Calculated properties

Q: What does r2SCAN give for La5Mg4Al4 (No. 87)?
A: The avg. Bader vol. (La) is 29.4 Å3, the avg. Bader vol. (Mg) is 10.9 Å3 and the avg. Bader vol. (Al) is 43.1 Å3.

Task: estimate the r2SCAN result for Ca2LaAg9 (No. 166).
Answer: T_vis of a 10 nm film 47 %, bandwidth of hyperbolic dispersion 0.00 eV and mean interband ε″ (800–2500 nm) 47